{"compound": "Rb4Zr3Te16", "space_group": "C2/c", "method": "r2SCAN+rVV10", "effective mass of electrons [m_0]": 1.30}